Computed values

LaAgP2Se6 [P-31c]
functional: r2SCAN+rVV10
energy spacing of the two uppermost valence bands: 0.00 eV

Na<sub>3</sub>VOS<sub>3</sub> [Pnma]
functional: r²SCAN
energy spacing of the two uppermost valence bands: 0.00 eV

C<sub>17</sub>H<sub>14</sub>BrNO<sub>4</sub> [P-1]
functional: r2SCAN+rVV10
energy spacing of the two uppermost valence bands: 0.03 eV

NaLuBeSe<sub>3</sub> (sodium lutetium beryllium selenide) [Cmcm]
functional: r²SCAN
energy spacing of the two uppermost valence bands: 0.00 eV

m-lanthanum niobate
functional: r²SCAN
energy spacing of the two uppermost valence bands: 0.07 eV

C<sub>20</sub>H<sub>14</sub>N<sub>4</sub>O<sub>4</sub> [P-1]
functional: r2SCAN+rVV10
energy spacing of the two uppermost valence bands: 0.95 eV

Cs<sub>3</sub>TbY<sub>2</sub>S<sub>6</sub> (cesium terbium yttrium sulfide) [C2/m]
functional: r2SCAN+rVV10
energy spacing of the two uppermost valence bands: 0.00 eV

C<sub>14</sub>H<sub>18</sub>Cl<sub>2</sub>N<sub>2</sub>Pd [P-1]
functional: r2SCAN+rVV10
energy spacing of the two uppermost valence bands: 0.10 eV

Y<sub>5</sub>O<sub>4</sub>(SeO<sub>3</sub>)<sub>2</sub>Br<sub>3</sub> [C2/m]
functional: r²SCAN
energy spacing of the two uppermost valence bands: 0.00 eV

C19H17NaO19Zn3 [P1]
functional: r2SCAN+rVV10
energy spacing of the two uppermost valence bands: 0.00 eV

CaZrO3 [Pbam]
functional: r²SCAN
energy spacing of the two uppermost valence bands: 0.00 eV

K<sub>3</sub>Cu<sub>3</sub>Ta<sub>2</sub>S<sub>8</sub> (potassium copper tantalum sulfide) [C2/c]
functional: r2SCAN+rVV10
energy spacing of the two uppermost valence bands: 0.00 eV